According to DFT (LDA), CsInI2 (space group R-3m) has a Debye temperature from elastic constants of 110.3 K.

At the PET-MAD-S 1.6 (machine-learned potential) level, monoclinic In3Ga4P6As (space group Cm) shows a Debye temperature from elastic constants of 343.2 K.

At the DFT-r2SCAN level, LaAu (space group Pnma) shows a Debye temperature from elastic constants of 149.4 K.

According to DFT-PBEsol, tetragonal TaNb2Si2 (space group P4/mbm) has a Debye temperature from elastic constants of 493.0 K.